Computed values

| Crystal | Space group | System | Theory | Surface energy [J/m2] |
|---|---|---|---|---|
| Lu2 Mg1 S4 (311) | Fd-3m, cubic | - | r2SCAN meta-GGA | 0.8 |
| ScAlCO | P63mc | (21-30) surface | r2SCAN+rVV10 | 2.2 |